Simulation summary

| Formula | Symmetry | Method | Result |
|---|---|---|---|
| CaMn₂Sn₂ | I4/mmm | PBEsol | cell volume V (Z = 2) 216.0 Å³ |
| Fe₉CoPt₂ | C2/m | EAM (force field) | cell volume V 276.3 Å³; number of atoms in the cell 24; volume per atom 11.51 Å³ |
| ordered SnZnTe₀.₇₅Se₁.₂₅ | Cm | rev-vdW-DF2 | cell volume V 913.3 Å³; number of atoms in the cell 32; volume per atom 28.54 Å³ |
| Ta₅W₄ | P3̄m1 | r2SCAN | cell volume V (Z = 1) 152.4 Å³; volume per atom 16.94 Å³ |
| BaC₈ | Fddd | PET-OMAD-S (machine-learned potential) | cell volume V (Z = 8) 894.7 Å³ |
| CoPt₃Si₈ | Pm3̄m | LDA | cell volume V 176.6 Å³; number of atoms in the cell 12 |
| Ga₄P₃Sb | Amm2 | LAK | cell volume V 372.2 Å³; number of formula units Z 2 |
| Sn2TiPtS4Te4 | Cm | optPBE-vdW | cell volume V 660.7 Å³; number of atoms in the cell 24; volume per atom 27.53 Å³ |